First-principles data

HSE06 with spin–orbit coupling run on monoclinic CaCuScSe3 (P21/m, monoclinic), free holes finished: thermoelectric power at 900 K and a carrier density of 1e+18 cm⁻³ = 648 μV K⁻¹, thermoelectric power at 900 K and a carrier density of 1e+19 cm⁻³ = 464 μV K⁻¹, thermoelectric power at 900 K and a carrier density of 1e+20 cm⁻³ = 267 μV K⁻¹, thermoelectric power at 900 K and a carrier density of 1e+21 cm⁻³ = 87 μV K⁻¹
r2SCAN with spin–orbit coupling run on Ba2SrCa3Te6 (C2/m), electrons finished: thermoelectric power at 900 K and a carrier density of 1e+18 cm⁻³ = -629 μV K⁻¹, thermoelectric power at 900 K and a carrier density of 1e+19 cm⁻³ = -431 μV K⁻¹, thermoelectric power at 900 K and a carrier density of 1e+20 cm⁻³ = -238 μV K⁻¹, thermoelectric power at 900 K and a carrier density of 1e+21 cm⁻³ = -79 μV K⁻¹
HSE06 with spin–orbit coupling run on rhombohedral NaBa3BiO6 (R-3c, rhombohedral), electron transport finished: thermoelectric power at 900 K and a carrier density of 1e+18 cm⁻³ = -564 μV K⁻¹, thermoelectric power at 900 K and a carrier density of 1e+19 cm⁻³ = -368 μV K⁻¹, thermoelectric power at 900 K and a carrier density of 1e+20 cm⁻³ = -182 μV K⁻¹, thermoelectric power at 900 K and a carrier density of 1e+21 cm⁻³ = -49 μV K⁻¹
r2SCAN with spin–orbit coupling run on Sc2Rh5AlB2 (P4/mbm), electrons (remark: The undoped crystal's own electrons and holes change the coefficient by 10 μV/K or more up to 10²¹ per cm³ at 300 K, up to 10²¹ at 600 K and up to 10²¹ at 900 K, and the second set's often at heavier doping and lower temperature too. Those values, of which some even have their sign reversed, hang on the overlap, and on giving electrons and holes the same relaxation time. r2SCAN can close a real gap. HSE06 gives these bands no gap) finished: thermoelectric power at 900 K and a carrier density of 1e+18 cm⁻³ = 28 μV K⁻¹, thermoelectric power at 900 K and a carrier density of 1e+19 cm⁻³ = 28 μV K⁻¹, thermoelectric power at 900 K and a carrier density of 1e+20 cm⁻³ = 28 μV K⁻¹, thermoelectric power at 900 K and a carrier density of 1e+21 cm⁻³ = 15 μV K⁻¹
HSE06 with spin–orbit coupling run on MgHgSe2 (Pmn21), holes finished: thermoelectric power at 900 K and a carrier density of 1e+18 cm⁻³ = 629 μV K⁻¹, thermoelectric power at 900 K and a carrier density of 1e+19 cm⁻³ = 433 μV K⁻¹, thermoelectric power at 900 K and a carrier density of 1e+20 cm⁻³ = 245 μV K⁻¹, thermoelectric power at 900 K and a carrier density of 1e+21 cm⁻³ = 105 μV K⁻¹
r2SCAN with spin–orbit coupling run on cubic ZnZrF6 (Fm-3m, cubic), electron transport (remark: The electrons are so heavy that they may hop rather than move in bands, which the calculation assumes) finished: thermoelectric power at 900 K and a carrier density of 1e+18 cm⁻³ = -922 μV K⁻¹, thermoelectric power at 900 K and a carrier density of 1e+19 cm⁻³ = -724 μV K⁻¹, thermoelectric power at 900 K and a carrier density of 1e+20 cm⁻³ = -525 μV K⁻¹, thermoelectric power at 900 K and a carrier density of 1e+21 cm⁻³ = -326 μV K⁻¹
r2SCAN with spin–orbit coupling run on Bi12TiO20 (I23), electrons finished: thermoelectric power at 900 K and a carrier density of 1e+18 cm⁻³ = -680 μV K⁻¹, thermoelectric power at 900 K and a carrier density of 1e+19 cm⁻³ = -482 μV K⁻¹, thermoelectric power at 900 K and a carrier density of 1e+20 cm⁻³ = -286 μV K⁻¹, thermoelectric power at 900 K and a carrier density of 1e+21 cm⁻³ = -102 μV K⁻¹
r2SCAN with spin–orbit coupling run on tetragonal Na3AuO2 (P42/mnm, tetragonal), electron transport finished: thermoelectric power at 900 K and a carrier density of 1e+18 cm⁻³ = -712 μV K⁻¹, thermoelectric power at 900 K and a carrier density of 1e+19 cm⁻³ = -514 μV K⁻¹, thermoelectric power at 900 K and a carrier density of 1e+20 cm⁻³ = -319 μV K⁻¹, thermoelectric power at 900 K and a carrier density of 1e+21 cm⁻³ = -141 μV K⁻¹